First-principles data

Mg$_{3}$Nb$_{6}$O$_{11}$ [P$\bar{3}$m1] was studied in HSE06+SOC, where its ratio of a-axis electrical conductivity to relaxation time at 600 K without doping equals 9.5e-05 ×10¹⁸ per Ω m s, its ratio of a-axis electrical conductivity to relaxation time at 900 K without doping equals 0.0082 ×10¹⁸ per Ω m s, its intrinsic c-axis conductivity per unit relaxation time (σ$_{c}$/τ) at T = 600 K equals 7.5e-05 ×10¹⁸ per Ω m s and its intrinsic c-axis conductivity per unit relaxation time (σ$_{c}$/τ) at T = 900 K equals 0.0059 ×10¹⁸ per Ω m s.
Al4Sb3As [P-43m] was studied in r2SCAN+SOC (remark: The undoped crystal's own electrons and holes change the coefficient by 10 μV/K or more up to 10¹⁸ per cm³ at 900 K, and the second set's often at heavier doping and lower temperature too. Those values hang on the gap, and on giving electrons and holes the same relaxation time. r2SCAN usually makes a gap too narrow. HSE06 gives these bands a gap of 1.23 eV), where its intrinsic σ/τ at 600 K equals 0.00023 ×10¹⁸ per Ω m s and its intrinsic σ/τ at 900 K equals 0.011 ×10¹⁸ per Ω m s.
Within r2SCAN+SOC, Tl$_{2}$HgSnSe$_{4}$ [I$\bar{4}$2m] (remark: The undoped crystal's own electrons and holes change the coefficient by 10 μV/K or more up to 10¹⁹ per cm³ at 900 K, and the second set's often at heavier doping and lower temperature too. Those values hang on the gap, and on giving electrons and holes the same relaxation time. r2SCAN usually makes a gap too narrow. HSE06 gives these bands a gap of 0.91 eV) is found to have a ratio of a-axis electrical conductivity to relaxation time at 600 K without doping of 0.0044 ×10¹⁸ per Ω m s, a ratio of a-axis electrical conductivity to relaxation time at 900 K without doping of 0.088 ×10¹⁸ per Ω m s, an intrinsic c-axis conductivity per unit relaxation time (σ$_{c}$/τ) at T = 600 K of 0.0031 ×10¹⁸ per Ω m s and an intrinsic c-axis conductivity per unit relaxation time (σ$_{c}$/τ) at T = 900 K of 0.071 ×10¹⁸ per Ω m s.
Within r2SCAN+SOC, zincblende ZnO (remark: The undoped crystal's own electrons and holes change the coefficient by 10 μV/K or more up to 10¹⁸ per cm³ at 900 K, and the second set's often at heavier doping and lower temperature too. Those values hang on the gap, and on giving electrons and holes the same relaxation time. r2SCAN usually makes a gap too narrow. HSE06 gives these bands a gap of 2.39 eV) is found to have an intrinsic σ/τ at 600 K of 0.00016 ×10¹⁸ per Ω m s and an intrinsic σ/τ at 900 K of 0.011 ×10¹⁸ per Ω m s.
Dy2NiAs2 [P63/mmc] was studied in HSE, where its intrinsic σ/τ at 300 K equals 84 ×10¹⁸ per Ω m s, its intrinsic σ/τ at 600 K equals 88 ×10¹⁸ per Ω m s and its intrinsic σ/τ at 900 K equals 92 ×10¹⁸ per Ω m s.
Within HSE06+SOC, CuSi$_{2}$P$_{3}$ [Imm2] is found to have an intrinsic σ/τ at 300 K of 0.015 ×10¹⁸ per Ω m s, an intrinsic σ/τ at 600 K of 0.55 ×10¹⁸ per Ω m s and an intrinsic σ/τ at 900 K of 2.4 ×10¹⁸ per Ω m s.
L12 TaIr$_{3}$ was studied in r2SCAN+SOC (remark: The undoped crystal's own electrons and holes change the coefficient by 10 μV/K or more up to 10²¹ per cm³ at 300 K, up to 10²¹ at 600 K and up to 10²¹ at 900 K, and the second set's often at heavier doping and lower temperature too. Those values, of which some even have their sign reversed, hang on the overlap, and on giving electrons and holes the same relaxation time), where its intrinsic σ/τ at 300 K equals 520 ×10¹⁸ per Ω m s, its intrinsic σ/τ at 600 K equals 520 ×10¹⁸ per Ω m s and its intrinsic σ/τ at 900 K equals 520 ×10¹⁸ per Ω m s.
Within r2SCAN+SOC, Nb$_{2}$Co$_{2}$GaSb [I$\bar{4}$2d] (remark: The undoped crystal's own electrons and holes change the coefficient by 10 μV/K or more up to 10¹⁹ per cm³ at 900 K, and the second set's often at heavier doping and lower temperature too. Those values hang on the gap, and on giving electrons and holes the same relaxation time. HSE06 gives these bands a gap of 1.22 eV) is found to have a ratio of a-axis electrical conductivity to relaxation time at 600 K without doping of 0.00076 ×10¹⁸ per Ω m s, a ratio of a-axis electrical conductivity to relaxation time at 900 K without doping of 0.039 ×10¹⁸ per Ω m s, an intrinsic c-axis conductivity per unit relaxation time (σ$_{c}$/τ) at T = 600 K of 0.00043 ×10¹⁸ per Ω m s and an intrinsic c-axis conductivity per unit relaxation time (σ$_{c}$/τ) at T = 900 K of 0.024 ×10¹⁸ per Ω m s.
Within HSE06+SOC, Ba$_{2}$InAsS$_{5}$ [Cmc2$_{1}$] is found to have an intrinsic σ/τ at 900 K of 6.2e-05 ×10¹⁸ per Ω m s.
Within r2SCAN+SOC, Cu2In2Te3S [C2] (remark: The undoped crystal's own electrons and holes change the coefficient by 10 μV/K or more up to 10¹⁸ per cm³ at 600 K and up to 10¹⁹ at 900 K, and the second set's often at heavier doping and lower temperature too. Those values, of which some even have their sign reversed, hang on the gap, and on giving electrons and holes the same relaxation time. r2SCAN usually makes a gap too narrow. HSE06 gives these bands a gap of 0.85 eV) is found to have an intrinsic electrical conductivity in the most conductive direction divided by the relaxation time at 300 K of 0.0018 ×10¹⁸ per Ω m s, an intrinsic electrical conductivity in the most conductive direction divided by the relaxation time at 600 K of 0.13 ×10¹⁸ per Ω m s, an intrinsic electrical conductivity in the most conductive direction divided by the relaxation time at 900 K of 0.67 ×10¹⁸ per Ω m s, an undoped electrical conductivity over relaxation time along the second principal axis at 300 K of 0.0018 ×10¹⁸ per Ω m s, an undoped electrical conductivity over relaxation time along the second principal axis at 600 K of 0.12 ×10¹⁸ per Ω m s and an undoped electrical conductivity over relaxation time along the second principal axis at 900 K of 0.59 ×10¹⁸ per Ω m s.
Within HSE06+SOC, Fe2P-type Pt2Ge [P-62m] is found to have an intrinsic σ/τ at 300 K of 380 ×10¹⁸ per Ω m s, an intrinsic σ/τ at 600 K of 370 ×10¹⁸ per Ω m s and an intrinsic σ/τ at 900 K of 370 ×10¹⁸ per Ω m s.
In5As3Se3 [Pmm2] was studied in r2SCAN+SOC (remark: The undoped crystal's own electrons and holes change the coefficient by 10 μV/K or more up to 10¹⁹ per cm³ at 600 K and up to 10¹⁹ at 900 K, and the second set's often at heavier doping and lower temperature too. Those values, of which some even have their sign reversed, hang on the gap, and on giving electrons and holes the same relaxation time. r2SCAN usually makes a gap too narrow. HSE06 gives these bands a gap of 0.85 eV), where its intrinsic σ/τ at 300 K equals 0.00062 ×10¹⁸ per Ω m s, its intrinsic σ/τ at 600 K equals 0.087 ×10¹⁸ per Ω m s and its intrinsic σ/τ at 900 K equals 0.52 ×10¹⁸ per Ω m s.
Within HSE06+SOC, MoAl$_{3}$ [C2/m] is found to have an intrinsic σ/τ at 300 K of 0.29 ×10¹⁸ per Ω m s, an intrinsic σ/τ at 600 K of 1.9 ×10¹⁸ per Ω m s and an intrinsic σ/τ at 900 K of 4.3 ×10¹⁸ per Ω m s.
InAsS [P2$_{1}$/m] was studied in HSE06+SOC, where its intrinsic σ/τ at 300 K equals 11 ×10¹⁸ per Ω m s and its intrinsic σ/τ at 900 K equals 23 ×10¹⁸ per Ω m s.
HgAsP [R3m] was studied in r2SCAN+SOC (remark: The undoped crystal's own electrons and holes change the coefficient by 10 μV/K or more up to 10¹⁸ per cm³ at 600 K and up to 10¹⁹ at 900 K, and the second set's often at heavier doping and lower temperature too. Those values, of which some even have their sign reversed, hang on the gap, and on giving electrons and holes the same relaxation time. r2SCAN usually makes a gap too narrow. HSE06 gives these bands a gap of 0.70 eV), where its ratio of a-axis electrical conductivity to relaxation time at 300 K without doping equals 0.00020 ×10¹⁸ per Ω m s, its ratio of a-axis electrical conductivity to relaxation time at 600 K without doping equals 0.086 ×10¹⁸ per Ω m s, its ratio of a-axis electrical conductivity to relaxation time at 900 K without doping equals 0.81 ×10¹⁸ per Ω m s, its intrinsic c-axis conductivity per unit relaxation time (σ$_{c}$/τ) at T = 300 K equals 0.00039 ×10¹⁸ per Ω m s, its intrinsic c-axis conductivity per unit relaxation time (σ$_{c}$/τ) at T = 600 K equals 0.17 ×10¹⁸ per Ω m s and its intrinsic c-axis conductivity per unit relaxation time (σ$_{c}$/τ) at T = 900 K equals 1.5 ×10¹⁸ per Ω m s.
Within r2SCAN+SOC, Ag2CdSiSe2S2 [Fmm2] (remark: The undoped crystal's own electrons and holes change the coefficient by 10 μV/K or more up to 10¹⁸ per cm³ at 900 K, and the second set's often at heavier doping and lower temperature too. Those values hang on the gap, and on giving electrons and holes the same relaxation time. r2SCAN usually makes a gap too narrow. HSE06 gives these bands a gap of 1.54 eV) is found to have an intrinsic σ/τ at 600 K of 0.00053 ×10¹⁸ per Ω m s and an intrinsic σ/τ at 900 K of 0.021 ×10¹⁸ per Ω m s.
Zn$_{2}$VN$_{3}$ [Cmc2$_{1}$] was studied in r2SCAN+SOC, where its intrinsic σ/τ at 900 K equals 0.00084 ×10¹⁸ per Ω m s.
chalcopyrite AgInSe2 [I-42d] was studied in r2SCAN+SOC (remark: The undoped crystal's own electrons and holes change the coefficient by 10 μV/K or more up to 10¹⁸ per cm³ at 600 K and up to 10¹⁹ at 900 K, and the second set's often at heavier doping and lower temperature too. Those values, of which some even have their sign reversed, hang on the gap, and on giving electrons and holes the same relaxation time. r2SCAN usually makes a gap too narrow. HSE06 gives these bands a gap of 0.90 eV), where its intrinsic σ/τ at 300 K equals 0.00075 ×10¹⁸ per Ω m s, its intrinsic σ/τ at 600 K equals 0.084 ×10¹⁸ per Ω m s and its intrinsic σ/τ at 900 K equals 0.52 ×10¹⁸ per Ω m s.
CuIn$_{4}$SbS$_{8}$ [R3m] was studied in r2SCAN+SOC (remark: The undoped crystal's own electrons and holes change the coefficient by 10 μV/K or more up to 10²⁰ per cm³ at 300 K, up to 10²⁰ at 600 K and up to 10²¹ at 900 K, and the second set's often at heavier doping and lower temperature too. Those values, of which some even have their sign reversed, hang on the gap, and on giving electrons and holes the same relaxation time. r2SCAN usually makes a gap too narrow. HSE06 gives these bands a gap of 0.36 eV), where its intrinsic σ/τ at 300 K equals 1.3 ×10¹⁸ per Ω m s, its intrinsic σ/τ at 600 K equals 4.0 ×10¹⁸ per Ω m s and its intrinsic σ/τ at 900 K equals 7.0 ×10¹⁸ per Ω m s.
Within r2SCAN+SOC, K$_{3}$Cu$_{3}$As$_{2}$ [R$\bar{3}$m] (remark: The undoped crystal's own electrons and holes change the coefficient by 10 μV/K or more up to 10¹⁸ per cm³ at 900 K, and the second set's often at heavier doping and lower temperature too. Those values hang on the gap, and on giving electrons and holes the same relaxation time. r2SCAN usually makes a gap too narrow. HSE06 gives these bands a gap of 2.04 eV) is found to have an intrinsic σ/τ at 900 K of 0.0028 ×10¹⁸ per Ω m s.
Ir$_{2}$Se$_{3}$ [R$\bar{3}$c] was studied in r2SCAN+SOC (remark: The undoped crystal's own electrons and holes change the coefficient by 10 μV/K or more up to 10¹⁸ per cm³ at 600 K and up to 10¹⁹ at 900 K, and the second set's often at heavier doping and lower temperature too. Those values hang on the gap, and on giving electrons and holes the same relaxation time. r2SCAN usually makes a gap too narrow. HSE06 gives these bands a gap of 1.07 eV), where its ratio of a-axis electrical conductivity to relaxation time at 300 K without doping equals 6.1e-05 ×10¹⁸ per Ω m s, its ratio of a-axis electrical conductivity to relaxation time at 600 K without doping equals 0.034 ×10¹⁸ per Ω m s, its ratio of a-axis electrical conductivity to relaxation time at 900 K without doping equals 0.40 ×10¹⁸ per Ω m s, its intrinsic c-axis conductivity per unit relaxation time (σ$_{c}$/τ) at T = 300 K equals 7.4e-05 ×10¹⁸ per Ω m s, its intrinsic c-axis conductivity per unit relaxation time (σ$_{c}$/τ) at T = 600 K equals 0.043 ×10¹⁸ per Ω m s and its intrinsic c-axis conductivity per unit relaxation time (σ$_{c}$/τ) at T = 900 K equals 0.54 ×10¹⁸ per Ω m s.
Within HSE06+SOC, BaMg$_{4}$Ge$_{3}$ [P4/mmm] is found to have an intrinsic σ/τ at 300 K of 16 ×10¹⁸ per Ω m s, an intrinsic σ/τ at 600 K of 21 ×10¹⁸ per Ω m s and an intrinsic σ/τ at 900 K of 27 ×10¹⁸ per Ω m s.
AgBiSnS3 [P21/m] was studied in HSE06+SOC, where its intrinsic σ/τ at 600 K equals 6.6e-05 ×10¹⁸ per Ω m s and its intrinsic σ/τ at 900 K equals 0.0063 ×10¹⁸ per Ω m s.
Ag$_{2}$TeSe [Cm] was studied in r2SCAN+SOC (remark: The undoped crystal's own electrons and holes change the coefficient by 10 μV/K or more up to 10²¹ per cm³ at 300 K, up to 10²¹ at 600 K and up to 10²¹ at 900 K, and the second set's often at heavier doping and lower temperature too. Those values, of which some even have their sign reversed, hang on the overlap, and on giving electrons and holes the same relaxation time. r2SCAN can close a real gap. HSE06 gives these bands no gap), where its relaxation-time-normalized conductivity at 300 K (undoped, third-highest principal value) equals 44 ×10¹⁸ per Ω m s, its relaxation-time-normalized conductivity at 600 K (undoped, third-highest principal value) equals 45 ×10¹⁸ per Ω m s and its relaxation-time-normalized conductivity at 900 K (undoped, third-highest principal value) equals 46 ×10¹⁸ per Ω m s.
Within r2SCAN+SOC, HfPtSi [Pnma] (remark: The undoped crystal's own electrons and holes change the coefficient by 10 μV/K or more up to 10²⁰ per cm³ at 300 K, up to 10²¹ at 600 K and up to 10²¹ at 900 K, and the second set's often at heavier doping and lower temperature too. Those values, of which some even have their sign reversed, hang on the overlap, and on giving electrons and holes the same relaxation time. HSE06 gives these bands no gap) is found to have a ratio of a-axis electrical conductivity to relaxation time at 300 K without doping of 14 ×10¹⁸ per Ω m s, a ratio of a-axis electrical conductivity to relaxation time at 600 K without doping of 17 ×10¹⁸ per Ω m s, a ratio of a-axis electrical conductivity to relaxation time at 900 K without doping of 21 ×10¹⁸ per Ω m s, a σ$_{bb}$/τ at zero doping and T = 300 K of 26 ×10¹⁸ per Ω m s, a σ$_{bb}$/τ at zero doping and T = 600 K of 33 ×10¹⁸ per Ω m s and a σ$_{bb}$/τ at zero doping and T = 900 K of 42 ×10¹⁸ per Ω m s.
Within HSE06+SOC, NaCdSb [Pnma] is found to have a ratio of a-axis electrical conductivity to relaxation time at 300 K without doping of 0.00014 ×10¹⁸ per Ω m s, a ratio of a-axis electrical conductivity to relaxation time at 600 K without doping of 0.027 ×10¹⁸ per Ω m s, a ratio of a-axis electrical conductivity to relaxation time at 900 K without doping of 0.22 ×10¹⁸ per Ω m s, a σ$_{bb}$/τ at zero doping and T = 300 K of 0.00039 ×10¹⁸ per Ω m s, a σ$_{bb}$/τ at zero doping and T = 600 K of 0.083 ×10¹⁸ per Ω m s and a σ$_{bb}$/τ at zero doping and T = 900 K of 0.64 ×10¹⁸ per Ω m s.
Al$_{2}$Te$_{5}$ [I4/m] was studied in HSE06+SOC, where its ratio of a-axis electrical conductivity to relaxation time at 900 K without doping equals 0.00097 ×10¹⁸ per Ω m s and its intrinsic c-axis conductivity per unit relaxation time (σ$_{c}$/τ) at T = 900 K equals 0.00037 ×10¹⁸ per Ω m s.
Within r2SCAN+SOC, Ag2Al2Te3S [C2] is found to have an intrinsic σ/τ at 900 K of 0.00017 ×10¹⁸ per Ω m s.
Within r2SCAN+SOC, CuIn$_{2}$PSe$_{2}$ [I$\bar{4}$m2] (remark: The undoped crystal's own electrons and holes change the coefficient by 10 μV/K or more up to 10¹⁸ per cm³ at 300 K, up to 10¹⁹ at 600 K and up to 10²⁰ at 900 K, and the second set's often at heavier doping and lower temperature too. Those values, of which some even have their sign reversed, hang on the gap, and on giving electrons and holes the same relaxation time. r2SCAN usually makes a gap too narrow) is found to have a ratio of a-axis electrical conductivity to relaxation time at 300 K without doping of 0.12 ×10¹⁸ per Ω m s, a ratio of a-axis electrical conductivity to relaxation time at 600 K without doping of 0.84 ×10¹⁸ per Ω m s, a ratio of a-axis electrical conductivity to relaxation time at 900 K without doping of 2.1 ×10¹⁸ per Ω m s, an intrinsic c-axis conductivity per unit relaxation time (σ$_{c}$/τ) at T = 600 K of 0.87 ×10¹⁸ per Ω m s and an intrinsic c-axis conductivity per unit relaxation time (σ$_{c}$/τ) at T = 900 K of 2.1 ×10¹⁸ per Ω m s.
Within r2SCAN+SOC, tiemannite (HgSe) (remark: The undoped crystal's own electrons and holes change the coefficient by 10 μV/K or more up to 10¹⁹ per cm³ at 300 K, up to 10²⁰ at 600 K and up to 10²⁰ at 900 K, and the second set's often at heavier doping and lower temperature too. Those values, of which some even have their sign reversed, hang on the overlap, and on giving electrons and holes the same relaxation time. r2SCAN can close a real gap. HSE06 gives these bands no gap) is found to have an intrinsic σ/τ at 300 K of 0.88 ×10¹⁸ per Ω m s, an intrinsic σ/τ at 600 K of 2.3 ×10¹⁸ per Ω m s and an intrinsic σ/τ at 900 K of 4.1 ×10¹⁸ per Ω m s.
ZnAu$_{2}$O$_{4}$ [I4$_{1}$/a] was studied in r2SCAN+SOC, where its intrinsic σ/τ at 900 K equals 0.0013 ×10¹⁸ per Ω m s.
Within r2SCAN+SOC, BiInWO6 [P-31c] is found to have a ratio of a-axis electrical conductivity to relaxation time at 900 K without doping of 0.00033 ×10¹⁸ per Ω m s and an intrinsic c-axis conductivity per unit relaxation time (σ$_{c}$/τ) at T = 900 K of 0.00033 ×10¹⁸ per Ω m s.